Compound & Symmetry & Functional & Remark & Result \\
\hline
NiSrSi & #14 & r²SCAN & - & reflectivity at 450 nm 43 %; reflectivity at 550 nm 48 %; reflectivity at 633 nm 47 %; reflectivity at 650 nm 48 % \\
Y3CBi & P4/mbm & r²SCAN & - & perceptual lightness L* 64; redness (a*) 6; CIELAB yellow-blue coordinate b* 1; C* value in CIELAB color space 6 \\
SnRhSm & #189 & r²SCAN & 4f levels left out & calculated band gap with SOC 0.00 eV \\
strontium niobium oxynitride & #108 & r²SCAN & - & energy separation ΔE to the next valence band 0.19 eV \\